Calculated properties

pseudobrookite-type magnesium dititanate; DFT-r2SCAN; bulk modulus: 178 GPa [experimental value: bulk modulus = 158 GPa (karrooite (pseudobrookite type), disordered cations, K' fixed at 4, high-pressure X-ray diffraction)]
rhombohedral NiCuSn6 (space group R-3); DFT-r2SCAN; bulk modulus: 67 GPa
monoclinic Ba3P2F4 (space group P2/c); DFT-r2SCAN; bulk modulus: 48 GPa
X2 phase YSO; DFT-r2SCAN; bulk modulus: 98 GPa [experimental value: bulk modulus = 108 GPa (X2, ceramic)]
orthorhombic cesium europium bromide (CsEuBr3) (space group Pnma); r²SCAN+rVV10; bulk modulus: 20 GPa
triclinic Zr8TaW (space group P-1); PET-OMat-S (machine-learned potential); bulk modulus: 87 GPa
Ti2Pt2Cu2InAl (space group P-4m2); DFT-PBEsol; bulk modulus: 170 GPa
rhombohedral NaLi3BaB6O12 (space group R-3); DFT-r2SCAN; bulk modulus: 67 GPa
hexagonal ErCuSn (space group P6_3/mmc); DFT-r2SCAN; bulk modulus: 84 GPa
Ti6Ge2Sb (space group P-62m); DFT-r2SCAN; bulk modulus: 132 GPa
rhombohedral RePt3 (space group R-3m); r²SCAN+rVV10; bulk modulus: 312 GPa
orthorhombic InGaAsBi (space group I2_12_12_1); PET-OMAD-S (machine-learned potential); bulk modulus: 46 GPa
hexagonal Ti5Ga3O (space group P6_3/mcm); DFT-r2SCAN; bulk modulus: 144 GPa
tetragonal Hf2WPd (space group P4/mmm); DFT-r2SCAN; bulk modulus: 170 GPa
tetragonal YCoNiSi2 (space group I-4m2); DFT-r2SCAN; bulk modulus: 144 GPa
tetragonal Zr2Co2In (space group P4/mbm); DFT-r2SCAN; bulk modulus: 122 GPa